DFT results

Crystal	Space group	Method	Heat capacity at constant pressure at 300 K by PBEsol [J/(mol K)]	observed
La7Lu	Fm-3m	PBEsol, quasi-harmonic to first order, at constant pressure, with the electrons' part, if any	207.2	-
ThS₂ (thorium(IV) sulfide)	Fm3̄m	PBEsol, quasi-harmonic to first order, at constant pressure	70.2	ThS2 (Pnma): heat capacity = 16.82 cal/(mol K) (298.15 K, low-temperature calorimetry)
Cu₂ZnGa	P3̄m1	PBEsol, quasi-harmonic to first order, at constant pressure, with the electrons' part, if any	98.4	-
NbW₃	P4/mmm	PBEsol, quasi-harmonic to first order, at constant pressure	95.6	-
RuP₃	Im3̄	PBEsol, quasi-harmonic to first order, at constant pressure, with the electrons' part, if any	88.4	-
half-Heusler TaCoSb	-	PBEsol, quasi-harmonic to first order, at constant pressure	75.0	-
BaNi₂Ge₂	C2/m	PBEsol, quasi-harmonic to first order, at constant pressure	121.0	-
Th5Sb4	P63/mcm	PBEsol, quasi-harmonic to first order, at constant pressure, with the electrons' part, if any	227.7	-
BaZnBr₄	P4̄2₁c	PBEsol, quasi-harmonic to first order, at constant pressure	149.4	-
Zr₂RuSi₂	P4/mbm	PBEsol, quasi-harmonic to first order, at constant pressure, with the electrons' part, if any	112.5	-
ZnGa₃As₄	P4̄3m	PBEsol, quasi-harmonic to first order, at constant pressure, with the electrons' part, if any	190.4	-
YPdPb	P6̄2m	PBEsol, quasi-harmonic to first order, at constant pressure, with the electrons' part, if any	75.6	-
Th₃InN	Pm3̄m	PBEsol, quasi-harmonic to first order, at constant pressure	121.0	-
Hf3Zr3IrAl2	P-62m	PBEsol, quasi-harmonic to first order, at constant pressure, with the electrons' part, if any	222.3	-
TbTl	Cmcm	PBEsol, quasi-harmonic to first order, at constant pressure, with the electrons' part, if any	51.4	-
Mg₂TiIr₅B₂	P4/mbm	PBEsol, quasi-harmonic to first order, at constant pressure, with the electrons' part, if any	221	-